| Formula | Space group | Theory | Result |
|---|---|---|---|
| Al1 Ni1 Zr1 | P6̄2c, no. 190 | r²SCAN | bulk modulus B0 148 GPa |
| Mn1 Rb2 Sc2 Se6 | C2/m, no. 12 | r2SCAN+rVV10 | magnetisation μ0M 0.11 T |